Calculated properties

Calculations on Cr₃Sn₂Se₈ (C2/m) with DFT-r2SCAN yield a molar heat capacity at constant volume at 50 K of 107 J/(mol K), a molar heat capacity at constant volume at 100 K of 220 J/(mol K), a molar heat capacity at constant volume at 200 K of 290 J/(mol K), a molar heat capacity at constant volume at 298 K of 308 J/(mol K), a molar heat capacity at constant volume at 600 K of 320 J/(mol K) and a molar heat capacity at constant volume at 1000 K of 322 J/(mol K).
Calculations on Zr₃InB (Pm3̄m) with DFT-r2SCAN yield a hull distance of 39 meV/atom, a cohesive energy Ec of 5.64 eV/atom, a Fermi-level density of states of 0.55 per eV per atom, a Sommerfeld parameter γ from the bare DOS at EF of 6.55 mJ/(mol K²) and a crystal density of 6.56 g/cc.
Calculations on La₃NiC₄ (C2/m) with DFT-r2SCAN yield a hull distance of 6 meV/atom, a cohesive energy Ec of 6.17 eV/atom, a Fermi-level density of states of 0.54 per eV per atom, a Sommerfeld parameter γ from the bare DOS at EF of 10.24 mJ/(mol K²) and a crystal density of 6.29 g/cc.
With DFT-PBEsol, we obtain for CaSiN₂ (I4̄2d) a lowest optical-branch frequency at the BZ center (negative for an imaginary mode) of 158.4 cm⁻¹, an ε∞ (isotropic average) of 5.068, a directionally averaged linear coefficient of thermal expansion (CTE) at 300 K of 7.644 ppm/K, a thermodynamic Grüneisen parameter γth at 300 K of 1.268, an isobaric heat capacity Cp at T = 300 K of 67.72 J/(mol K) and a S at 298.15 K of 62.04 J/(mol K).
Calculations on Nb4FeC2 (Cmcm) with DFT-r2SCAN yield a hull distance of 74 meV/atom, a cohesive energy Ec of 6.95 eV/atom, a Fermi-level density of states of 0.44 per eV per atom, a Sommerfeld parameter γ from the bare DOS at EF of 7.28 mJ/(mol K²) and a crystal density of 7.91 g/cc.
Calculations on SrMn2(P2O7)2 (P-1) with r²SCAN+U yield a molar heat capacity at constant volume at 50 K of 50 J/(mol K), a molar heat capacity at constant volume at 100 K of 136 J/(mol K), a molar heat capacity at constant volume at 200 K of 260 J/(mol K), a molar heat capacity at constant volume at 298 K of 338 J/(mol K), a molar heat capacity at constant volume at 600 K of 449 J/(mol K) and a molar heat capacity at constant volume at 1000 K of 494 J/(mol K).
With r²SCAN+rVV10, we obtain for Sr2NiPd (R3m) a hull distance of 80 meV/atom, a cohesive energy Ec of 3.56 eV/atom, a Fermi-level density of states of 0.40 per eV per atom, a Sommerfeld parameter γ from the bare DOS at EF of 3.76 mJ/(mol K²) and a crystal density of 4.62 g/cc.
With r²SCAN+rVV10, we obtain for CaZnSb₂ (Pnma) a hull distance of 16 meV/atom, a cohesive energy Ec of 2.99 eV/atom, a Fermi-level density of states of 0.07 per eV per atom, a Sommerfeld parameter γ from the bare DOS at EF of 0.68 mJ/(mol K²), a crystal density of 5.70 g/cc and a SOC-corrected formation energy of -0.615 eV/atom.
With DFT-r2SCAN, we obtain for Y₂Cu₂SnGe (P3m1) a hull distance of 34 meV/atom, a cohesive energy Ec of 4.55 eV/atom, a Fermi-level density of states of 0.12 per eV per atom, a Sommerfeld parameter γ from the bare DOS at EF of 1.74 mJ/(mol K²), a crystal density of 6.81 g/cc and a SOC-corrected formation energy of -0.691 eV/atom.
Calculations on Ti₆NiZn₅ (Immm) with DFT-r2SCAN yield a hull distance of 45 meV/atom, a cohesive energy Ec of 3.58 eV/atom, a Fermi-level density of states of 0.53 per eV per atom, a Sommerfeld parameter γ from the bare DOS at EF of 15.0 mJ/(mol K²) and a crystal density of 6.18 g/cc.
Experiment gives MnCO3 (R-3c) a standard entropy of 23.9 cal/(mol K) (rhodochrosite, 298.15 K). With r²SCAN+U, we obtain for rhodochrosite (MnCO3) (R-3c) an entropy of lattice vibrations at 50 K of 4.0 J/(mol K), an entropy of lattice vibrations at 100 K of 20.0 J/(mol K), an entropy of lattice vibrations at 200 K of 55.0 J/(mol K), an entropy of lattice vibrations at 298 K of 83.5 J/(mol K), an entropy of lattice vibrations at 600 K of 147.5 J/(mol K) and an entropy of lattice vibrations at 1000 K of 203.5 J/(mol K).
With PBEsol+DMFT, we obtain for Hf₂Mo (C2/m) an electronic specific-heat coefficient γ of 10.395 mJ/(mol K²).
Calculations on HfNiBi (Pmma) with r²SCAN+rVV10 yield a hull distance of 0.0 meV/atom, a cohesive energy Ec of 5.11 eV/atom, a Fermi-level density of states of 0.51 per eV per atom, a Sommerfeld parameter γ from the bare DOS at EF of 3.60 mJ/(mol K²), a crystal density of 11.33 g/cc and a SOC-corrected formation energy of -0.392 eV/atom.
Calculations on HfTi₂B₆ (P6/mmm) (lattice parameters set to HfZr₂B₆ values) with PBEsol+DMFT yield an electronic specific-heat coefficient γ of 3.087 mJ/(mol K²).
With PET-MAD, harmonic, at constant volume, on a structure that the potential relaxed and DFT didn't, we obtain for In₂TeS₅ (P1̄) a harmonic heat capacity at 298 K by a learned potential of 184.8 J/(mol K).
With DFT-r2SCAN, we obtain for BiSc₆Se₃ (P2₁/m) a hull distance of 100 meV/atom, a cohesive energy Ec of 4.60 eV/atom, a Fermi-level density of states of 0.64 per eV per atom, a Sommerfeld parameter γ from the bare DOS at EF of 15.2 mJ/(mol K²), a crystal density of 5.23 g/cc and a SOC-corrected formation energy of -1.190 eV/atom.